First-principles data

| Compound | Symmetry | Functional | Best power factor with electrons, as a mean over directions, by a model fitted to full matrix elements [μW/(cm K²)] |
|---|---|---|---|
| calcia | - | a model fitted to full electron-phonon transport (PBEsol, on bands fitted to HSE06's) | 15 |
| K2AuP | Cmcm | a model fitted to full electron-phonon transport (PBEsol, on bands fitted to HSE06's) | 5.0 |